DFT results

According to GGA-PBEsol, tetragonal CuPt12Re3 (space group P4/mmm, tetragonal) has a cell volume of 235.0 Å³ and a number of atoms in the cell of 16.